{"compound": "YAg2Ga2", "space_group": "No. 139", "method": "DFT (r2SCAN)", "Y-site Vzz [×10²¹ V/m²]": 3.31, "asymmetry parameter η of the Y EFG tensor": 0.00, "Ga-site Vzz [×10²¹ V/m²]": 1.43, "asymmetry parameter η of the Ga EFG tensor": 0.00, "size of the Ga NMR quadrupolar coupling CQ [MHz]": 5.92, "highest Ga NQR frequency [MHz]": 2.96}
{"compound": "CaScPt2", "space_group": "No. 123", "method": "DFT (r2SCAN)", "elastic stiffness constant C11 [GPa]": 141, "elastic stiffness constant C12 [GPa]": 86.5, "elastic stiffness constant C13 [GPa]": 73.8, "elastic stiffness constant C33 [GPa]": 157, "elastic stiffness constant C44 [GPa]": 42.8, "elastic stiffness constant C66 [GPa]": 47.5}
{"compound": "NaNd3GeS7", "space_group": "P63", "method": "DFT (r2SCAN)", "largest linear electro-optic coefficient [pm/V]": 1.01, "(n³r)_max [pm/V]": 17.0, "highest n³r normalized by the relative permittivity in the field direction [pm/V]": 0.92}
{"compound": "Ni5O6", "space_group": "No. 12", "method": "r²SCAN+U", "ρ [g/cm^3]": 6.12, "energy above the convex hull of competing phases [meV atom⁻¹]": 55}
{"compound": "Ba2Ru7O18", "space_group": "No. 2", "method": "DFT (r2SCAN)", "magnetic moment [Bohr magnetons per atom]": 0.00}
{"compound": "hexagonal MgB2", "method": "hybrid DFT (HSE06)", "remark": "without LO-TO splitting", "highest-frequency Γ mode without LO–TO splitting [cm⁻¹]": 736}
{"compound": "La2Cu4ZnSi3", "space_group": "No. 115", "method": "DFT (r2SCAN)", "per-atom electron population of the occupied La(5d) states": 2.5, "occupied La 5d band centre relative to EF [eV]": -2.58, "per-atom electron population of the occupied La(4f) states": 0.2, "occupied La 4f band centre relative to EF [eV]": -1.97, "per-atom electron population of the occupied Cu(3d) states": 9.7, "occupied Cu 3d band centre relative to EF [eV]": -3.49}
{"compound": "CsAuHgS2", "space_group": "Cmme", "method": "DFT (PBEsol)", "elastic Debye temperature θD [K]": 92.88}
{"compound": "Rb2Cu(SO4)2·6H2O", "space_group": "No. 14", "method": "DFT (r2SCAN)", "shear modulus [GPa]": 10.2, "Young modulus [GPa]": 27.1, "Poisson ratio": 0.33, "ρ [g/cm^3]": 2.61, "bulk modulus B [GPa]": 26.6, "elastic anisotropy index Aᵁ": 0.79, "experimental value": "density 2.57 g/cm³"}
{"compound": "KCuPaSe4", "space_group": "No. 11", "method": "r²SCAN+rVV10", "computed bandgap [eV]": 0.00}
{"compound": "MnO", "space_group": "No. 166", "method": "DFT (r2SCAN)", "magnetic moment [Bohr magnetons per atom]": 0.00}
{"compound": "ordered Cs0.5Rb1.5PI5", "space_group": "No. 25", "method": "DFT (r2SCAN)", "enthalpy of formation [eV atom⁻¹]": -1.04}
{"compound": "Sr3Zn9Ga2", "space_group": "Immm", "method": "DFT (r2SCAN)", "ε″ (interband, 3 eV)": 9.4, "ε″ (interband, 5 eV)": 4.5}
{"compound": "Pt8NiPd", "space_group": "No. 83", "method": "DFT (PBEsol)", "density of states N(E) averaged over approximately EF ± 0.2 eV [states/eV per atom]": 1.694, "spin polarisation of the electronic states near the Fermi level [%]": -14.96, "largest atomic spin magnetic moment [μ_B]": 0.646}
{"compound": "Ag2FeTeO6", "space_group": "No. 148", "method": "r²SCAN+U", "on-site magnetic moment m_Ag [μ_B]": 0.22, "on-site magnetic moment m_Fe [μ_B]": 4.04, "on-site magnetic moment m_O [μ_B]": 0.19}
{"compound": "Ba2Cu2SbO6", "space_group": "No. 12", "method": "r²SCAN+U", "computed bandgap [eV]": 0.00}
{"compound": "Fr2NaAlP2", "space_group": "No. 72", "method": "r²SCAN+rVV10", "enthalpy of formation [eV atom⁻¹]": -0.68}
{"compound": "Y3Rh2PtIn3", "space_group": "P-62m", "method": "DFT (r2SCAN)", "ε″ (interband, 0.5 eV)": 61, "ε″ (interband, 0.75 eV)": 54, "ε″ (interband, 1 eV)": 35, "ε″ (interband, 1.25 eV)": 29, "ε″ (interband, 1.5 eV)": 20, "ε″ (interband, 2 eV)": 12}
{"compound": "AgAu3Al4O8", "space_group": "No. 44", "method": "DFT (r2SCAN)", "ρ [g/cm^3]": 8.742, "average nearest-neighbour interatomic distance [angstrom]": 1.961, "a-axis lattice constant [angstrom]": 2.895, "unit-cell edge length b [angstrom]": 24.48, "length of lattice vector c [angstrom]": 5.011, "average bond length from Ag to its 2 closest atoms [angstrom]": 2.140}
{"compound": "V2Pt3", "space_group": "No. 71", "method": "PBEsol+DMFT", "max. long-lived d moment (PM state) [μ_B]": 0.379, "largest instantaneous d-shell magnetic moment [μ_B]": 1.948, "quasiparticle mass enhancement": 1.347}
{"compound": "NbC/CdSe(10-10)", "method": "DFT (r2SCAN)", "interfacial energy σ [J/m²]": 0.323}
{"compound": "CoPd2", "space_group": "No. 71", "method": "DFT (r2SCAN)", "lightness (L*)": 86, "CIE 1976 a* coordinate": -1, "b*": 3, "chroma (C*ab)": 3}
{"compound": "a-O66.67Hf33.33", "system": "F dopant on an O site", "method": "hybrid DFT (HSE06)", "remark": "this method failed its lab check; a learned potential made the glass", "σ of ε(0/-1) − E_VBM over sites [eV]": 0.29, "σ of ε(+1/-1) − E_VBM over sites [eV]": 0.28}
{"compound": "BaTe3O7", "space_group": "No. 14", "method": "DFT (r2SCAN)", "incompressibility [GPa]": 38}
{"compound": "TiRh2Zn", "space_group": "No. 123", "method": "DFT (r2SCAN)", "partial DOS of Ti 3d states at EF per eV and Ti atom": 0.28, "partial DOS of Rh 4d states at EF per eV and Rh atom": 0.28, "partial DOS of Zn 3d states at EF per eV and Zn atom": 0.002}
{"compound": "Sr2MgS3", "space_group": "P-3m1", "method": "vdW-DF-C09", "enthalpy of formation [eV atom⁻¹]": -2.25}
{"compound": "Sr3MgP", "space_group": "No. 221", "method": "r²SCAN+rVV10", "Sr-site Vzz [×10²¹ V/m²]": -15.5, "asymmetry parameter η of the Sr EFG tensor": 0.00, "size of the Sr NMR quadrupolar coupling CQ [MHz]": 114, "highest Sr NQR frequency [MHz]": 19.0, "Mg-site Vzz [×10²¹ V/m²]": 0.00, "P-site Vzz [×10²¹ V/m²]": 0.00}
{"compound": "Tl4TeCl2", "space_group": "I-42d", "method": "r²SCAN shifted to the HSE06 gap + spin-orbit coupling", "refractive index for 589 nm light polarised normal to the c axis": 3.87, "index of refraction along c at a wavelength of 589 nm": 3.45}
{"compound": "chalcopyrite CuAlSe2", "space_group": "No. 122", "method": "TASK", "hole conductivity effective mass (directional harmonic mean) [m₀]": 0.747}
{"compound": "Na4Al3Si3O12I", "space_group": "No. 218", "method": "DFT (r2SCAN)", "F_vib(50 K) [meV atom⁻¹]": 82, "F_vib(100 K) [meV atom⁻¹]": 80, "F_vib(200 K) [meV atom⁻¹]": 70, "F_vib(298 K) [meV atom⁻¹]": 53, "F_vib(600 K) [meV atom⁻¹]": -31, "F_vib(1000 K) [meV atom⁻¹]": -195}
{"compound": "WMoB", "space_group": "No. 69", "method": "DFT (r2SCAN)", "W-site Vzz [×10²¹ V/m²]": 10.2, "asymmetry parameter η of the W EFG tensor": 0.77, "Mo-site Vzz [×10²¹ V/m²]": -4.69, "asymmetry parameter η of the Mo EFG tensor": 0.83, "size of the Mo NMR quadrupolar coupling CQ [MHz]": 2.49, "highest Mo NQR frequency [MHz]": 0.677}
{"compound": "NaAgF2", "space_group": "No. 11", "system": "-1% uniaxial deformation along [100]", "method": "LMBJ", "computed bandgap [eV]": 3.49}